Within r2SCAN, ScPt6Sb (P4/mmm) is found to have an electron occupation of the 5p subshell per antimony atom of 3.0 and a band center ε_5p − E_F of occupied Sb states of -6.01 eV.

Within HSE06, La on W's site in La6WO12 (R-3) is found to have an E(-2/-3) - E_VBM of 0.85 eV and an E_CBM - E(-2/-3) of 3.72 eV.

Within r²SCAN+rVV10, SiH4Te (Amm2) is found to have an EFG V_zz (Si) of 5.11 ×10²¹ V/m², an EFG asymmetry parameter η at the Si site of 0.99, an EFG V_zz (Te) of -61.1 ×10²¹ V/m² and an EFG asymmetry parameter η at the Te site of 0.49.

Zr3TaC2N2 (R-3m) (-1.5% (0001) biaxial strain) was studied in r²SCAN+D3(BJ)-ATM, where its calculated energy band gap equals 0.0 eV.